Calculated properties

[r²SCAN+D4] C2H3NCl4 (#11): E_form = -0.16 eV atom⁻¹
[r²SCAN] SrCuSeF (#129): crystal density = 5.70 g/cc, decomposition energy (negative if stable) = -14 meV atom⁻¹, E_coh = 4.53 eV atom⁻¹
[r²SCAN+rVV10] ScHf2Ru3Si3 (Amm2): charge-current spin polarization Pj (majority spin positive) = 0.0 %, rms Fermi velocity = 5.88 10⁵ m/s, minimum plasma energy ħω_p over all directions = 1.46 eV, bulk resistivity times mean free path, ρ0λ = 20.0 10⁻¹⁶ Ω m², resistivity–mean free path product along the most favorable axis = 7.7 10⁻¹⁶ Ω m², ρλ figure of merit along the least favorable axis = 117.8 10⁻¹⁶ Ω m²
[r²SCAN] Ga5Al7O18 (#1): average volume per atom = 9.0 Å³/atom
[r²SCAN, of the electrons alone, at long wavelengths] K2AuSb (Cmcm): linear birefringence = 0.736, refr. index = 2.643
[HSE06] Li3AuO3 (#136): calculated energy band gap = 3.61 eV
[r²SCAN+U] RbCuFeF7 (C2) (remark: the magnetic order is undecided): maximum atomic magnetic moment μ_max = 3.95 Bohr magnetons, net magnetization = 0.24 T, energy gain of the FM state over the most stable alternative spin configuration = 0.0 meV per magnetic atom
[MACE-MPA-0 (machine-learned potential)] LiHfZr2 (Pmm2): wavenumber of the lowest-lying optical phonon at the Brillouin zone centre (negative if imaginary) = 33.80 cm^-1